Calculated properties

* cubic strontium titanate [#221], Ni atom occupying a Ti lattice site: HSE06 (remark: further charges may be stable; The perfect crystal gains by a distortion that a defect or a carrier set off in another calculation, so it is probably unstable at 0 K, and these numbers are for the undistorted form) zero-phonon transition energy for electron capture by the q = -1 defect 2.44 eV, Franck-Condon shift dFC for capture of an electron by a center of charge -1 1.17 eV, average phonon energy ⟨ħω⟩ for electron trapping at a defect of charge -1 86 meV, Huang–Rhys factor (lower bound) for electron capture in the -1 charge state 13.6, classical NMP barrier (e⁻ capture, initial charge state -1) 0.35 eV, emission peak energy for radiative electron capture in charge state -1 1.27 eV
* Zn3TeS2 [Cc], Te vacancy: r²SCAN with HSE06 band edges no-phonon line energy for hole trapping by the defect in charge state +1 1.66 eV, Franck–Condon relaxation energy on hole trapping by the +1 charge state 1.27 eV, average phonon energy for hole capture in charge state +1 17 meV, lower bound on the Huang–Rhys factor S for hole capture in charge state +1 76.1, classical activation energy for non-radiative capture of a hole by the defect with charge +1 0.03 eV
* MgCdSi2As4 [I-4], As vacancy: r²SCAN with HSE06 band edges zero-phonon transition energy for electron capture by the q = 0 defect 1.08 eV, Franck-Condon shift dFC for capture of an electron by a center of charge 0 0.28 eV, average phonon energy ⟨ħω⟩ for electron trapping at a defect of charge 0 29 meV, Huang–Rhys factor (lower bound) for electron capture in the 0 charge state 9.5, classical NMP barrier (e⁻ capture, initial charge state 0) 0.59 eV, emission peak energy for radiative electron capture in charge state 0 0.81 eV
* tin(II) oxysulfate [#114], interstitial Cu: r²SCAN with HSE06 band edges (remark: further charges may be stable) no-phonon line energy for hole trapping by the defect in charge state -1 2.66 eV, Franck–Condon relaxation energy on hole trapping by the -1 charge state 0.86 eV, average phonon energy for hole capture in charge state -1 44 meV, classical activation energy for non-radiative capture of a hole by the defect with charge -1 0.93 eV, luminescence peak if a centre of charge -1 captures a hole radiatively 1.80 eV, emission FWHM at room temperature for hole capture in charge state -1 0.55 eV
* YAG (Y3Al5O12) [Ia-3d], Mo on Y's site: r²SCAN with HSE06 band edges zero-phonon transition energy for electron capture by the q = +2 defect 4.05 eV, Franck-Condon shift dFC for capture of an electron by a center of charge +2 1.14 eV, average phonon energy ⟨ħω⟩ for electron trapping at a defect of charge +2 69 meV, Huang–Rhys factor (lower bound) for electron capture in the +2 charge state 16.5, classical NMP barrier (e⁻ capture, initial charge state +2) 1.85 eV, emission peak energy for radiative electron capture in charge state +2 2.91 eV
* Sr2P2S6 [P21/c], As on S's site, site 4e at 0.28 0.69 0.96: r²SCAN with HSE06 band edges zero-phonon transition energy for electron capture by the q = 0 defect 2.35 eV, Franck-Condon shift dFC for capture of an electron by a center of charge 0 0.60 eV, average phonon energy ⟨ħω⟩ for electron trapping at a defect of charge 0 34 meV, Huang–Rhys factor (lower bound) for electron capture in the 0 charge state 17.4, emission peak energy for radiative electron capture in charge state 0 1.76 eV
* Al₃GaN₄ [#215], Fe atom occupying a Ga lattice site: r²SCAN with HSE06 band edges zero-phonon transition energy for electron capture by the q = +1 defect 3.70 eV, Franck-Condon shift dFC for capture of an electron by a center of charge +1 0.59 eV, average phonon energy ⟨ħω⟩ for electron trapping at a defect of charge +1 84 meV, Huang–Rhys factor (lower bound) for electron capture in the +1 charge state 7.0, classical NMP barrier (e⁻ capture, initial charge state +1) 4.13 eV, emission peak energy for radiative electron capture in charge state +1 3.11 eV
* Mg₂GeSiN₄ [#31], Ge-on-Mg antisite defect: r²SCAN with HSE06 band edges (remark: further charges may be stable) no-phonon line energy for hole trapping by the defect in charge state 0 3.02 eV, Franck–Condon relaxation energy on hole trapping by the 0 charge state 0.96 eV, average phonon energy for hole capture in charge state 0 62 meV, lower bound on the Huang–Rhys factor S for hole capture in charge state 0 15.4, classical activation energy for non-radiative capture of a hole by the defect with charge 0 1.12 eV, luminescence peak if a centre of charge 0 captures a hole radiatively 2.07 eV
* YBaKSi₂O₇ [#14], F atom occupying an O lattice site, reduced coordinates (0.26, 0.54, 0.63), position 4e: r²SCAN with HSE06 band edges no-phonon line energy for hole trapping by the defect in charge state -1 5.03 eV, Franck–Condon relaxation energy on hole trapping by the -1 charge state 1.47 eV, average phonon energy for hole capture in charge state -1 72 meV, lower bound on the Huang–Rhys factor S for hole capture in charge state -1 20.5, classical activation energy for non-radiative capture of a hole by the defect with charge -1 2.15 eV, luminescence peak if a centre of charge -1 captures a hole radiatively 3.56 eV
* tricalcium tungstate [#14], F atom occupying an O lattice site, reduced coordinates (0.26, 0.73, 0.43), position 4e: r²SCAN with HSE06 band edges (remark: further charges may be stable) no-phonon line energy for hole trapping by the defect in charge state 0 3.87 eV, Franck–Condon relaxation energy on hole trapping by the 0 charge state 1.02 eV, average phonon energy for hole capture in charge state 0 83 meV, lower bound on the Huang–Rhys factor S for hole capture in charge state 0 12.3, classical activation energy for non-radiative capture of a hole by the defect with charge 0 1.99 eV, luminescence peak if a centre of charge 0 captures a hole radiatively 2.85 eV
* SiSeS [#12], F atom occupying a S lattice site: r²SCAN+rVV10 with HSE06 band edges zero-phonon transition energy for electron capture by the q = +1 defect 2.00 eV, classical NMP barrier (e⁻ capture, initial charge state +1) 0.04 eV
* Zn4(P2S6)3 [C2/m], F on S's site, site 8j at 0.08 0.35 0.34: r²SCAN+rVV10 with HSE06 band edges no-phonon line energy for hole trapping by the defect in charge state -1 1.40 eV, Franck–Condon relaxation energy on hole trapping by the -1 charge state 0.66 eV, average phonon energy for hole capture in charge state -1 21 meV, lower bound on the Huang–Rhys factor S for hole capture in charge state -1 30.9, classical activation energy for non-radiative capture of a hole by the defect with charge -1 0.21 eV, luminescence peak if a centre of charge -1 captures a hole radiatively 0.74 eV
* TaCuRb₂Se₄ [#70], Ta vacancy defect: r²SCAN+rVV10 with HSE06 band edges (remark: further charges may be stable) no-phonon line energy for hole trapping by the defect in charge state -1 1.61 eV, Franck–Condon relaxation energy on hole trapping by the -1 charge state 0.27 eV, average phonon energy for hole capture in charge state -1 19 meV, lower bound on the Huang–Rhys factor S for hole capture in charge state -1 14.2, classical activation energy for non-radiative capture of a hole by the defect with charge -1 1.65 eV, luminescence peak if a centre of charge -1 captures a hole radiatively 1.34 eV
* C₉H₈O₄S [#2], O vacancy defect, 2i Wyckoff site with reduced coordinates (0.24, 0.61, 0.89): r²SCAN+rVV10 with HSE06 band edges no-phonon line energy for hole trapping by the defect in charge state -1 3.02 eV, Franck–Condon relaxation energy on hole trapping by the -1 charge state 0.39 eV, average phonon energy for hole capture in charge state -1 140 meV, classical activation energy for non-radiative capture of a hole by the defect with charge -1 4.40 eV, luminescence peak if a centre of charge -1 captures a hole radiatively 2.63 eV, emission FWHM at room temperature for hole capture in charge state -1 0.55 eV
* zinc-blende GaAs [F-43m], Ni on Ga's site: r²SCAN with HSE06 band edges zero-phonon transition energy for electron capture by the q = 0 defect 0.97 eV, Franck-Condon shift dFC for capture of an electron by a center of charge 0 0.19 eV, average phonon energy ⟨ħω⟩ for electron trapping at a defect of charge 0 21 meV, Huang–Rhys factor (lower bound) for electron capture in the 0 charge state 9.0, classical NMP barrier (e⁻ capture, initial charge state 0) 0.80 eV, emission peak energy for radiative electron capture in charge state 0 0.78 eV
* MoWS₄ [#35], S vacancy defect, reduced coordinates (0, 0.12, 0.33), position 4e: r²SCAN+rVV10 with HSE06 band edges no-phonon line energy for hole trapping by the defect in charge state -1 0.90 eV, Franck–Condon relaxation energy on hole trapping by the -1 charge state 0.08 eV, luminescence peak if a centre of charge -1 captures a hole radiatively 0.83 eV, emission FWHM at room temperature for hole capture in charge state -1 0.15 eV
* CuCaSF [#129], Mn atom occupying a Cu lattice site: r²SCAN with HSE06 band edges no-phonon line energy for hole trapping by the defect in charge state 0 2.29 eV, Franck–Condon relaxation energy on hole trapping by the 0 charge state 0.59 eV, average phonon energy for hole capture in charge state 0 29 meV, lower bound on the Huang–Rhys factor S for hole capture in charge state 0 20.4, luminescence peak if a centre of charge 0 captures a hole radiatively 1.70 eV
* MgGeN2 [Cm], Li on Mg's site, site 2a at 0.25 0 0.75: r²SCAN with HSE06 band edges (remark: further charges may be stable) zero-phonon transition energy for electron capture by the q = 0 defect 1.94 eV, Franck-Condon shift dFC for capture of an electron by a center of charge 0 0.58 eV, average phonon energy ⟨ħω⟩ for electron trapping at a defect of charge 0 64 meV, Huang–Rhys factor (lower bound) for electron capture in the 0 charge state 9.1, classical NMP barrier (e⁻ capture, initial charge state 0) 0.79 eV, emission peak energy for radiative electron capture in charge state 0 1.36 eV
* Dy2O3 [Ia-3], B on Dy's site, site 8a at 0 0 0: HSE06 zero-phonon transition energy for electron capture by the q = +1 defect 4.52 eV, Franck-Condon shift dFC for capture of an electron by a center of charge +1 1.30 eV, average phonon energy ⟨ħω⟩ for electron trapping at a defect of charge +1 43 meV, Huang–Rhys factor (lower bound) for electron capture in the +1 charge state 30.1, classical NMP barrier (e⁻ capture, initial charge state +1) 2.00 eV, emission peak energy for radiative electron capture in charge state +1 3.23 eV
* HgP2 [P43212], O on P's site, site 8b at 0.02 0.02 0.63: r²SCAN with HSE06 band edges no-phonon line energy for hole trapping by the defect in charge state 0 0.93 eV, Franck–Condon relaxation energy on hole trapping by the 0 charge state 0.42 eV, average phonon energy for hole capture in charge state 0 16 meV, lower bound on the Huang–Rhys factor S for hole capture in charge state 0 26.6, classical activation energy for non-radiative capture of a hole by the defect with charge 0 0.16 eV, luminescence peak if a centre of charge 0 captures a hole radiatively 0.51 eV
* YRbS₂ [#166], N atom occupying a S lattice site: r²SCAN+rVV10 with HSE06 band edges zero-phonon transition energy for electron capture by the q = 0 defect 2.33 eV, Franck-Condon shift dFC for capture of an electron by a center of charge 0 0.81 eV, average phonon energy ⟨ħω⟩ for electron trapping at a defect of charge 0 28 meV, Huang–Rhys factor (lower bound) for electron capture in the 0 charge state 28.6, classical NMP barrier (e⁻ capture, initial charge state 0) 0.71 eV, emission peak energy for radiative electron capture in charge state 0 1.52 eV
* SnIn₂MgAs₄ [#121], O atom occupying an As lattice site: r²SCAN+rVV10 with HSE06 band edges no-phonon line energy for hole trapping by the defect in charge state -1 0.53 eV, Franck–Condon relaxation energy on hole trapping by the -1 charge state 0.13 eV, average phonon energy for hole capture in charge state -1 29 meV, classical activation energy for non-radiative capture of a hole by the defect with charge -1 0.29 eV, luminescence peak if a centre of charge -1 captures a hole radiatively 0.40 eV, emission FWHM at room temperature for hole capture in charge state -1 0.21 eV
* Cs3Y(PO4)2 [P21], Zr on Y's site, site 2a at 0.16 0.15 0.66: r²SCAN with HSE06 band edges no-phonon line energy for hole trapping by the defect in charge state 0 5.21 eV, Franck–Condon relaxation energy on hole trapping by the 0 charge state 1.60 eV, average phonon energy for hole capture in charge state 0 67 meV, lower bound on the Huang–Rhys factor S for hole capture in charge state 0 23.8, classical activation energy for non-radiative capture of a hole by the defect with charge 0 2.05 eV, luminescence peak if a centre of charge 0 captures a hole radiatively 3.62 eV
* HgMg₃S₄ [#31], Li atom occupying a Hg lattice site: r²SCAN with HSE06 band edges zero-phonon transition energy for electron capture by the q = 0 defect 2.27 eV, Franck-Condon shift dFC for capture of an electron by a center of charge 0 0.88 eV, average phonon energy ⟨ħω⟩ for electron trapping at a defect of charge 0 29 meV, Huang–Rhys factor (lower bound) for electron capture in the 0 charge state 29.8, classical NMP barrier (e⁻ capture, initial charge state 0) 0.55 eV, emission peak energy for radiative electron capture in charge state 0 1.39 eV
* yttrium disilicate [#11], Mg atom occupying an Y lattice site: r²SCAN with HSE06 band edges (remark: further charges may be stable) zero-phonon transition energy for electron capture by the q = 0 defect 5.23 eV, Franck-Condon shift dFC for capture of an electron by a center of charge 0 1.46 eV, average phonon energy ⟨ħω⟩ for electron trapping at a defect of charge 0 65 meV, Huang–Rhys factor (lower bound) for electron capture in the 0 charge state 22.5, classical NMP barrier (e⁻ capture, initial charge state 0) 2.42 eV, emission peak energy for radiative electron capture in charge state 0 3.76 eV
* orthorhombic silicon disulfide [#72], S vacancy defect: r²SCAN+rVV10 with HSE06 band edges (remark: further charges may be stable) no-phonon line energy for hole trapping by the defect in charge state -1 3.48 eV, Franck–Condon relaxation energy on hole trapping by the -1 charge state 0.73 eV, average phonon energy for hole capture in charge state -1 32 meV, lower bound on the Huang–Rhys factor S for hole capture in charge state -1 22.9, classical activation energy for non-radiative capture of a hole by the defect with charge -1 2.58 eV, luminescence peak if a centre of charge -1 captures a hole radiatively 2.74 eV
* double perovskite barium magnesium tungstate, interstitial H: r²SCAN with HSE06 band edges (remark: further charges may be stable) no-phonon line energy for hole trapping by the defect in charge state 0 3.46 eV, Franck–Condon relaxation energy on hole trapping by the 0 charge state 0.95 eV, average phonon energy for hole capture in charge state 0 77 meV, lower bound on the Huang–Rhys factor S for hole capture in charge state 0 12.3, classical activation energy for non-radiative capture of a hole by the defect with charge 0 1.67 eV, luminescence peak if a centre of charge 0 captures a hole radiatively 2.51 eV
* Ga₆Ca₅O₁₄ [#36], Ga self-interstitial: r²SCAN with HSE06 band edges (remark: further charges may be stable) no-phonon line energy for hole trapping by the defect in charge state +1 2.47 eV, Franck–Condon relaxation energy on hole trapping by the +1 charge state 1.82 eV, average phonon energy for hole capture in charge state +1 38 meV, classical activation energy for non-radiative capture of a hole by the defect with charge +1 0.06 eV
* Al₂Ba₃F₁₂ [#58], F self-interstitial: r²SCAN with HSE06 band edges zero-phonon transition energy for electron capture by the q = 0 defect 6.71 eV, Franck-Condon shift dFC for capture of an electron by a center of charge 0 2.94 eV, emission peak energy for radiative electron capture in charge state 0 3.76 eV, free-to-bound emission linewidth at room temperature (electron capture in charge state 0) 0.98 eV
* GaMg₂PN₄ [#31], N vacancy defect, site multiplicity 4, Wyckoff letter b, coordinates 0.22, 0.81, 0.09: r²SCAN with HSE06 band edges (remark: further charges may be stable) no-phonon line energy for hole trapping by the defect in charge state 0 2.33 eV, Franck–Condon relaxation energy on hole trapping by the 0 charge state 0.67 eV, average phonon energy for hole capture in charge state 0 68 meV, lower bound on the Huang–Rhys factor S for hole capture in charge state 0 9.7, classical activation energy for non-radiative capture of a hole by the defect with charge 0 1.05 eV, luminescence peak if a centre of charge 0 captures a hole radiatively 1.67 eV
* ZnY₂S₄ [#62], Zn-on-S antisite defect, on the 8d position, fractional coordinates 0.17, 0.52, 0.25: r²SCAN with HSE06 band edges (remark: further charges may be stable) no-phonon line energy for hole trapping by the defect in charge state +3 1.71 eV, Franck–Condon relaxation energy on hole trapping by the +3 charge state 1.25 eV, average phonon energy for hole capture in charge state +3 20 meV, lower bound on the Huang–Rhys factor S for hole capture in charge state +3 63.0, classical activation energy for non-radiative capture of a hole by the defect with charge +3 0.04 eV
* SrP₂ [#14], Ge atom occupying a P lattice site, reduced coordinates (0.43, 0.6, 0.28), position 4e: r²SCAN with HSE06 band edges no-phonon line energy for hole trapping by the defect in charge state -1 0.75 eV, Franck–Condon relaxation energy on hole trapping by the -1 charge state 0.23 eV, average phonon energy for hole capture in charge state -1 21 meV, lower bound on the Huang–Rhys factor S for hole capture in charge state -1 11.0, classical activation energy for non-radiative capture of a hole by the defect with charge -1 0.30 eV, luminescence peak if a centre of charge -1 captures a hole radiatively 0.52 eV